DFT results

monoclinic Np$_{2}$MgK$_{2}$S$_{6}$ (C2/m, no. 12) was studied in r2SCAN+rVV10, where its energy above hull equals 30 meV/atom, its cohesive energy equals 4.66 eV/atom, its density equals 4.28 g/cm³ and its formation energy with spin-orbit coupling equals -1.728 eV/atom.
Within r2SCAN+U, tetragonal manganese(II) orthovanadate (I$\bar{4}$, no. 82) is found to have an energy above hull of 14 meV/atom and a density of 4.10 g/cm³.